r2SCAN predicts that Li2TiF6 (space group P-31m) has a bulk elastic modulus of 68 GPa.